Simulation summary

| crystal | symmetry | functional | result |
|---|---|---|---|
| Ca2HfTiO6 | P21/c | r²SCAN | unit cell volume 238.4 Å³; number of formula units Z 2; volume per atom 11.92 Å³ |
| Mg4Sn3 | Immm | PBEsol | conventional cell volume (Z = 2) 322.9 Å³; volume per atom 23.06 Å³ |
| CuBiSeTe | R-3m | rev-vdW-DF2 | unit cell volume (hexagonal axes, Z = 6) 648.9 Å³; volume per atom 27.04 Å³ |
| tetragonal BaTiO3 | - | LDA | unit cell volume (5 atoms) 61.82 Å³ |
| NaAgGa2O4 | P-3m1 | r²SCAN | volume of the unit cell (Z = 1) 88.64 Å³ |
| Ni8B3C | P422 | PBEsol | cell volume V (Z = 1) 101.4 Å³; volume per atom 8.447 Å³ |
| Ga4As2PBi | P-42m | HSE06 | cell volume V (Z = 1) 193.5 Å³; volume per atom 24.19 Å³ |
| HfTi2Cu3 | P-3m1 | r2SCAN+D3(BJ) | volume of the unit cell (6 atoms) 89.52 Å³ |
| Mn2Fe3 | C2/m | MACE-MPA-0 (machine-learned potential) | volume of the conventional unit cell 110.3 Å³; number of atoms in the cell 10 |
| Si3As4O12 | C2 | r²SCAN | unit cell volume 569.2 Å³; number of formula units Z 2 |
| K4CrSe2Cl3 | R-3m | r2SCAN+rVV10 | unit-cell volume (hexagonal axes, 60 atoms) 1587 Å³ |
| MgLuNO | Pmma | r2SCAN-L | unit cell volume (8 atoms) 108.7 Å³; volume per atom 13.59 Å³ |
| Zr5Sb3P | P63/mcm | r²SCAN | cell volume (18 atoms) 378.0 Å³ |
| Ir3Si2 | P-3m1 | r²SCAN | unit-cell volume (Z = 1) 70.55 Å³ |
| LuNiC2 | Amm2 | rev-vdW-DF2 | volume of the unit cell 91.44 Å³; number of atoms in the cell 8 |
| Cs2CoO3 | Cmcm | r2SCAN+U+rVV10 | volume of the conventional unit cell 523.2 Å³; number of atoms in the cell 24 |